SevenNet-l3i5+D3(BJ) (machine-learned potential) run on AlGaN3Y (Imm2, no. 44) finished: conventional cell volume = 157.9 Å³, number of atoms in the cell = 12
HSEsol+SOC run on AlB2-type B2Hf (P6/mmm, no. 191) finished: unit cell volume (3 atoms) = 29.10 Å³
r2SCAN meta-GGA run on AgCuHgSnS4 (I-4) finished: cell volume = 366.7 Å³, number of formula units Z = 2
mBEEF run on anatase (O2Ti) finished: volume of the unit cell = 136.7 Å³, number of atoms in the cell = 12
DFT (PBEsol) run on MgYZn (P-62m, no. 189) finished: volume of the conventional unit cell (Z = 3) = 197.6 Å³
MACE-MPA-0 (machine-learned potential) run on InN4Sc3 (Pmmm, no. 47) finished: cell volume = 94.48 Å³, number of atoms in the cell = 8
r2SCAN meta-GGA run on C2CdTi3 (R3m, no. 160) finished: conventional cell volume (hexagonal axes, Z = 9) = 719.8 Å³
MACE-MPA-0 (machine-learned potential) run on AlCuScSn (Pmmm, no. 47) finished: volume of the unit cell (Z = 1) = 71.91 Å³
r²SCANh+SOC run on Hg5Se4Te (R3m, no. 160) finished: volume of the conventional unit cell (hexagonal axes) = 902.3 Å³, number of formula units Z = 3
r2SCAN meta-GGA run on CGaV3 (Cmcm, no. 63) finished: volume of the unit cell (Z = 4) = 239.8 Å³
r2SCAN meta-GGA run on AlNOZn (Pmc2_1, no. 26) finished: unit cell volume (8 atoms) = 88.37 Å³
DFT-LDA run on BrH (I4mm, no. 107) finished: cell volume V = 78.07 Å³, number of formula units Z = 2
DFT (PBEsol) run on LaPd2RhSi3Y2 (Amm2, no. 38) finished: unit-cell volume (18 atoms) = 335.4 Å³
DFT-LDA run on CGe2Si (P-6m2, no. 187) finished: volume of the unit cell (4 atoms) = 76.69 Å³
r2SCAN meta-GGA run on LiNbO3-type LiO3Ta finished: cell volume (hexagonal axes, Z = 6) = 315.3 Å³, volume per atom = 10.51 Å³
r²SCAN+rVV10 run on BrCl2Cr (C2/m, no. 12) finished: volume of the conventional unit cell = 377.6 Å³, number of formula units Z = 4
DFT (PBEsol) run on Cd2HfO6Zr (P4/mmm, no. 123) finished: volume of the conventional unit cell = 135.2 Å³, number of formula units Z = 1
r²SCAN+U run on O7Pu2Rb2Sr (Aem2, no. 39) finished: unit cell volume (48 atoms) = 831.8 Å³
r2SCAN meta-GGA run on PbS2Se4Sn5 (C2/m, no. 12) finished: unit cell volume (24 atoms) = 639.4 Å³
HSE06 hybrid DFT run on AsBiO4 (I4_1/amd, no. 141) finished: unit cell volume (Z = 4) = 342.4 Å³
r2SCAN meta-GGA run on Hf2Ni6Pt (C2/m, no. 12) finished: volume of the unit cell (18 atoms) = 237.1 Å³
DFT-LDA run on MgNi2Sn (Fm-3m) finished: conventional cell volume = 217.4 Å³, number of formula units Z = 4, volume per atom = 13.59 Å³
r2SCAN meta-GGA run on BiLaNi (F-43m, no. 216) finished: unit cell volume (12 atoms) = 301.4 Å³
r2SCAN meta-GGA run on LuAgPb (P63mc) finished: unit cell volume (6 atoms) = 143.8 Å³
r2SCAN meta-GGA run on AgCrS4Ti (I2_12_12_1, no. 24) finished: cell volume V = 538.4 Å³, number of formula units Z = 4, volume per atom = 19.23 Å³
DFT-LDA run on Al5Co (R-3c, no. 167) finished: volume of the unit cell (hexagonal axes) = 497.7 Å³, number of formula units Z = 6
DFT-LDA run on Na2PtI6 (R-3) finished: conventional cell volume (hexagonal axes) = 866.8 Å³, number of atoms in the cell = 27
DFT (PBE) run on Si-I finished: cell volume V = 163.6 Å³, number of atoms in the cell = 8, volume per atom = 20.44 Å³
r2SCAN meta-GGA run on Al2CoCuIr2Zr2 (P-4m2, no. 115) finished: volume of the conventional unit cell = 122.8 Å³, number of formula units Z = 1
r2SCAN meta-GGA run on CoFe2Ni3 (Cmmm, no. 65) finished: conventional cell volume (Z = 2) = 132.1 Å³
HSE06 hybrid DFT run on La2Sb2Si3Sn (Fmmm, no. 69) finished: volume of the conventional unit cell = 762.6 Å³, number of formula units Z = 4
r²SCANh run on K3LiN4O12 (R3, no. 146) finished: unit cell volume (hexagonal axes, 60 atoms) = 945.0 Å³